Simulation summary

Cs2YP2S7 [C2, No. 5] | r2SCAN+rVV10 | average Bader volume of Cs 36.8 Å3 | average Bader volume of Y 15.0 Å3 | average Bader volume of P 10.2 Å3 | average Bader volume of S 30.3 Å3
ZnSc4N3 [P63/mmc, No. 194] | r2SCAN, for the best-conducting or the mean polarisation | energy of the lowest-lying plasmon mode for the most conducting or the mean polarization 1.92 eV
AgPbScF6 [P-31c, No. 163] | r2SCAN meta-GGA | ab-plane hole mass 24 mₑ | mh* along c 18 mₑ
LaCo2Ga9 [P6/mmm, No. 191] | r2SCAN meta-GGA | Fermi-level density of states 0.29 per eV per atom